Crystal, Symmetry, System, Method, Remark, Result
Tl3AsSe3, R3m, -, r2SCAN+rVV10 and r2SCAN, -, electron Fröhlich coupling constant 0.975; stabilisation energy of the electron polaron 13 meV; e⁻ polaron eff. mass 0.36 mₑ; dimensionless Fröhlich hole–phonon coupling constant 1.25; E_bind of the hole polaron 16 meV; polaron-renormalized hole effective mass 0.62 mₑ
InZrY2O, "P4/mmm, #123", "neutral vacancy on the Zr sublattice (VZr), 30-atom cell, from the pure elements", PET-OMat-S (machine-learned potential), -, formation enthalpy 0.2 eV
Al16Ir7Sc6(110) surface, "Fm-3m, #225", "terminated by Sc2Ir3Al8 over 2 Al and, on the other side, terminated by 2 Al over 2 Sc", DFT-r2SCAN, -, mean E_surf 1.75 J m-2; tensile surface stress averaged over both faces and all in-plane directions 2.2 N/m
Mg3Y, "Pm-3m, #221", -, DFT-r2SCAN, -, bare Drude plasma energy 3.48 eV; position of the lowest plasmon resonance 11.29 eV; plasmonic figure of merit −ε′/ε″ at 633 nm 0.53; solar energy absorption of an opaque layer 38 %; T_vis of a 10 nm film 41 %; mean imaginary part of the interband dielectric function from 800 to 2500 nm 38
cubic CoGa(110)/trigonal lanthanum oxide (01-11), -, -, r2SCAN+rVV10 with HSE06 band edges, this method failed a lab check: a barrier's change between two metals on one substrate, φBn 2.67 eV; φBp 2.60 eV
Ag2Sc, "Cmcm, #63", -, DFT-r2SCAN, -, average Bader charge of Sc 1.58 e; average Bader charge of Ag -0.79 e
silver metaborate, "I-42d, #122", at 600 K, DFT-r2SCAN, -, a-axis lattice thermal conductivity 4.4 W/m·K; lattice thermal conductivity along the b axis 4.4 W/m·K; κ_lat (c axis) 4.4 W/m·K
CoNa4TeO6, "P2/c, #13", -, r2SCAN+U, -, second-order elastic constant C11 152 GPa; second-order elastic constant C12 28.8 GPa; second-order elastic constant C13 37.4 GPa; second-order elastic constant C22 166 GPa; second-order elastic constant C23 51.5 GPa; second-order elastic constant C33 176 GPa
ZnIn2TeSe3, P1, -, r2SCAN+rVV10, -, compression modulus 36 GPa
Sr2Ir7In12, P-6, -, DFT-r2SCAN, -, volume per atom 21 Å3/atom
non-crystalline As0.48Se0.43Ge0.09, -, -, DFT-HSE06, a learned potential made the glass, calculated energy gap excluding band tails 2.104 eV
CoBO3, R-3c, -, r2SCAN+U, -, Co RMS displacement per axis at 0 K 0.031 Å; B RMS displacement per axis at 0 K 0.048 Å; O RMS displacement per axis at 0 K 0.047 Å
CrGd2N2H2, "I4/mmm, #139", -, DFT-r2SCAN, -, volume per atom 11 Å3/atom
calcium ferrite-type strontium scandate, -, at 600 K, DFT-r2SCAN, -, "median speed of heat-carrying phonons along the lowest-κ direction 3.3 km s⁻¹; median τph (heat carriers, lowest-κ direction) 6.3 ps"
tin monoxide, -, 2D sheet, DFT-HSE06, doubtful: this k-mesh is coarse for a metal, ionisation energy 6.1 eV
Ti3Fe8Al, P3m1, -, DFT-r2SCAN, doubtful, DOS within ~0.4 eV of EF 0.575 states/eV per atom; near-EF spin polarization -10.59 %; largest atomic spin magnetic moment 2.445 μ_B
ZnHgLi2F6, "R3, #146", -, DFT-r2SCAN, -, average Bader charge of Li 0.92 e; average Bader charge of Hg 1.33 e; average Bader charge of Zn 1.51 e; average Bader charge of F -0.78 e
NiY2Ge3, "Pmm2, #25", -, DFT-r2SCAN, -, g(EF) 0.41 per eV per atom
TiGa2, Cmmm, -, DFT-r2SCAN, -, second-order elastic constant C11 215 GPa; second-order elastic constant C12 62.6 GPa; second-order elastic constant C13 76.8 GPa; second-order elastic constant C22 198 GPa; second-order elastic constant C23 72.4 GPa; second-order elastic constant C33 204 GPa
InRbTe2, "I4/mcm, #140", -, DFT-HSE06, -, calculated Eg^dir 2.17 eV
Cs4H2ClBr, "P2/m, #10", at 6 GPa, DFT-HSE06, -, calculated direct band gap 3.924 eV
CaInF5, C2/c, In on Ca's site, r2SCAN with HSE06 band edges, -, "E_ZPL (hole capture, initial charge -1) 5.53 eV; lattice relaxation energy for hole capture by the -1 charge state 1.94 eV; mean phonon energy ħω for hole capture at q = -1 38 meV; lower-bound estimate of the Huang–Rhys parameter S for hole trapping in charge state -1 50.8; classical barrier ΔEb for non-radiative hole capture in the -1 charge state 1.66 eV; emission peak energy for radiative hole capture in charge state -1 3.59 eV"
AlGaN2, "P3m1, #156", Cr-on-Ga substitution (CrGa), r2SCAN with HSE06 band edges, -, (0/-) CTL above the VBM 3.73 eV; (0/-) CTL below the CBM 0.48 eV
CuCo3Y2Ge4, "P-4m2, #115", -, DFT-r2SCAN, -, partial DOS of Y 4d states at EF per eV and Y atom 0.49; partial DOS of Co 3d states at EF per eV and Co atom 0.90; partial DOS of Cu 3d states at EF per eV and Cu atom 0.087; partial DOS of Ge 4s states at EF per eV and Ge atom 0.018; partial DOS of Ge 4p states at EF per eV and Ge atom 0.26
In3AgSe5, "P1, #1", -, r2SCAN+rVV10, -, energy above the convex hull 1 meV per atom; E_coh 3.33 eV per atom; mass per unit volume 5.59 g/cm3
MgZn7Si4, P-43m, -, BEEF-vdW, -, maximum zone-centre phonon frequency ω_max of the modelled cell 327.5 cm^-1; mixing energy relative to Mg2Si and Zn2Si in the Fm-3m structure 1.145 meV per atom
Ga2CuRu, "P4/mmm, #123", -, DFT-r2SCAN, -, average QTAIM atomic volume of Ru 16.6 Å^3; average QTAIM atomic volume of Cu 12.5 Å^3; average QTAIM atomic volume of Ga 12.2 Å^3
Ge3SeS2, "P2_1/m, #11", -, HSE06 + SOC, -, "thermopower S (undoped, best-conducting direction, 600 K) -370 μV K⁻¹; thermopower S (undoped, best-conducting direction, 900 K) -269 μV K⁻¹; Seebeck coefficient α without doping (second most conductive axis, T = 600 K) -513 μV K⁻¹; Seebeck coefficient α without doping (second most conductive axis, T = 900 K) -317 μV K⁻¹; Seebeck coefficient S of the undoped material at 600 K along the principal axis of lowest conductivity -209 μV K⁻¹; Seebeck coefficient S of the undoped material at 900 K along the principal axis of lowest conductivity -181 μV K⁻¹"
SnGeSSe, "Pm, #6", +1.5% shear strain between [100] and [001], GLLB-SC, -, effective mass of electrons 0.31 mₑ
nickel selenide, -, "(110) thin film, about 9 Å thick, with Te for the outermost Se", BLYP, -, E_vac − EF 4.1 eV
scheelite-type samarium arsenate, -, -, DFT-r2SCAN, -, modulus of rigidity (G) 70.1 GPa; modulus of elasticity in tension 183 GPa; Poisson's ratio 0.30; mass per unit volume 6.52 g/cm3; bulk modulus 154 GPa; AU 0.41
LaCeAsO2, I4mm, -, DFT-r2SCAN, -, E_coh 6.26 eV per atom; mass per unit volume 6.66 g/cm3